With r2SCAN, we obtain for C4 Nb1 Ti2 W1(10-10) (P63/mmc) an E_vac − EF of 3.94 eV.

With r²SCAN+U, we obtain for Ni2FeAlV2O8 (C2/m) a mass density of 4.97 g/cm³.

With r2SCAN, we obtain for Ag5 Hf1 (C2/m) a reflection dip wavelength λ_dip of 490 nm and a reflectance at the dip of 43 %.

Calculations on Pd1 Rh1 Sn1 Zn1 (F-43m) with r2SCAN yield a real part ε1 of the complex permittivity for 633 nm light of -1.6 and an optical dielectric constant (imaginary part, 633 nm) of 8.0.

With HSE06, we obtain for Cd1 Cs1 F5 Tl2 (Immm) a calculated bandgap of 4.53 eV.

With r2SCAN, we obtain for Ba2 Cu2 Sn1 (C2/c) an imaginary part of the interband dielectric function at 3 eV of 9.2 and an imaginary part of the interband dielectric function at 5 eV of 5.3.

With r2SCAN, we obtain for Pd7 Pt2 Sr3 (R-3m) a CIELAB lightness L* of 80, an a* (CIELAB colour) of -1, a b* (CIELAB color) of 4 and a chroma in the CIE L*a*b* colour space of 4.

Calculations on Co1 Ir1(001) (I41/amd) (Co1 Ir1-terminated, with Co1 Ir1 beneath) with r2SCAN yield a perpendicular relaxation of the outermost iridium atoms away from the slab's central plane of -0.01 Å and a perpendicular relaxation of the outermost cobalt atoms away from the slab's central plane of -0.01 Å.

With PET-OMAD-S (machine-learned potential), we obtain for Ga1 Mg4 Sn1 (P4/mmm) a ΔHf of -0.13 eV per atom.

With r²SCAN+rVV10, we obtain for ordered AuTe0.5Se0.5 (Cm) a stiffness matrix element C11 of 38.7 GPa, a stiffness matrix element C12 of 16.8 GPa, a stiffness matrix element C13 of 25.4 GPa, a stiffness matrix element C22 of 109 GPa, a stiffness matrix element C23 of 37.1 GPa and a stiffness matrix element C33 of 52.8 GPa.

With r2SCAN, we obtain for Al2 As2 Cs2 O7 (Imm2) a dimensionless Fröhlich coupling strength for electrons of 4.80, an electron polaron binding energy Ep of 173 meV, a hole Fröhlich coupling constant of 11.8 and a mean energy of the longitudinal polar phonons of 34 meV.

With r2SCAN, we obtain for Y2Sc3Ni3 (Pbcm) (remark: the magnetic order is undecided) a net magnetization of 0.04 Bohr magnetons per atom.